- HfSnO4 [No. 14]: DFT-PBEsol cell volume V 147.7 Å³, number of atoms in the cell 12
- CdZnO2 [No. 156]: SevenNet-0 (machine-learned potential) volume of the conventional unit cell (4 atoms) 58.44 Å³, volume per atom 14.61 Å³
- PrFeB4 [Cmmm]: DFT-PBE cell volume V 247.7 Å³, number of formula units Z 4
- Y2CoInC [No. 123]: DFT-r2SCAN volume of the unit cell 97.15 Å³, number of formula units Z 1, volume per atom 19.43 Å³
- HfMo [No. 227]: DFT-HSE06 volume of the unit cell 288.8 Å³, number of atoms in the cell 16
- Ti5Pd [No. 123]: DFT-r2SCAN volume of the conventional unit cell (6 atoms) 100.4 Å³
- Zn4SeTe3 [No. 115]: PET-MAD-S 1.6 (machine-learned potential) cell volume V 216.2 Å³, number of formula units Z 1
- Ge2Si [No. 225]: DFT-PBEsol volume of the conventional unit cell (Z = 4) 229.2 Å³
- B8 AlAs: HSE12s volume of the unit cell (4 atoms) 71.15 Å³, volume per atom 17.79 Å³
- Ga5AlP6 [No. 8]: MACE-MPA-0 (machine-learned potential) unit cell volume 503.4 Å³, number of atoms in the cell 24
- CdBiS2Cl [No. 62]: PET-OMat-S (machine-learned potential) unit-cell volume (20 atoms) 498.0 Å³, volume per atom 24.90 Å³
- Ru2VO6 [No. 136]: DFT-PBEsol unit cell volume 180.2 Å³, number of formula units Z 2, volume per atom 10.01 Å³